Simulation summary

SiTe3 [C2, monoclinic] by the learned potential PET-MAD, at its own relaxed structure and not DFT's => MLIP-relaxed volume 39.51 A^3/atom, E_f (MLIP energies, MLIP-relaxed geometries) -0.051 eV/atom, ML-potential decomposition energy (negative if stable, all structures relaxed with the same potential) 45 meV/atom
ZrSr2Se4 [Pbam, orthorhombic] by the learned potential PET-MAD, at its own relaxed structure and not DFT's => MLIP-relaxed volume 28.57 A^3/atom, E_f (MLIP energies, MLIP-relaxed geometries) -2.010 eV/atom, ML-potential decomposition energy (negative if stable, all structures relaxed with the same potential) 35 meV/atom